Calculated properties

Crystal	Space group	Method	Result
ZrRu2RhB	P4/mmm	DFT-r2SCAN	unit cell volume (Z = 1) 69.00 Å³
Sr<sub>2</sub>TiSnO<sub>6</sub> (strontium titanium tin oxide)	Fm-3m	DFT-HSE06	unit cell volume (40 atoms) 503.8 Å³
ordered ZnS<sub>0.5</sub>Se<sub>0.5</sub>	P-4m2	PBEsol+D3(BJ)	unit cell volume 80.45 Å³; number of atoms in the cell 4
Hf2FeAl	P4/mmm	DFT-r2SCAN	unit cell volume (Z = 1) 69.40 Å³
Nb<sub>5</sub>P<sub>6</sub> (niobium phosphide)	P6<sub>3</sub>/mcm	PET-OMat-S (machine-learned potential)	unit cell volume (22 atoms) 379.0 Å³
intermetallic Tb<sub>5</sub>NiBi<sub>3</sub>	P-62m	DFT-PBE	unit cell volume (18 atoms) 487.1 Å³; volume per atom 27.06 Å³
intermetallic Y<sub>3</sub>PdAg<sub>2</sub>	P4/mmm	DFT (LDA)	unit cell volume 128.5 Å³; number of atoms in the cell 6; volume per atom 21.41 Å³
BaCuFTe	P4/nmm	DFT-PBE	unit cell volume (8 atoms) 187.4 Å³
Be<sub>2</sub>Mg<sub>2</sub>SSe<sub>3</sub>	P3m1	DFT-PBEsol	unit cell volume 163.8 Å³; number of atoms in the cell 8
Na2MnF5	P21/c	r²SCAN+U	unit cell volume 410.2 Å³; number of atoms in the cell 32; volume per atom 12.82 Å³
Cd<sub>2</sub>SSe	P4/nmm	DFT-PBEsol	unit cell volume 169.0 Å³; number of formula units Z 2
KAlO<sub>3</sub> (potassium aluminum oxide)	P4mm	DFT-PBEsol	unit cell volume (5 atoms) 69.02 Å³